Computed values

r2SCAN+rVV10 run on Cu2NiWS5 in C2 finished: unit cell volume (36 atoms) = 731.2 Å³
HSE run on ordered Ge0.5Sn0.5HfC in I-4m2 finished: unit cell volume (12 atoms) = 227.8 Å³
PBE+U run on RbNaNiO2 in C2/m finished: unit cell volume = 343.4 Å³, number of atoms in the cell = 20
EAM (force field) run on TaW2 in C2/m finished: unit cell volume = 197.4 Å³, number of atoms in the cell = 12